Calculated properties

crystal & method & lowest ΔE for place exchange with the second layer [eV] & M–CO stretching frequency of atop CO [1/cm] & thermal desorption temperature [K] & CO coverage θ [ML] \\
\hline
Pd3Sn-covered Rh(111) subjected to +1.5% strain at T = 250 °C & PBE & 0.53 & 418 & 381 & 0.25 \\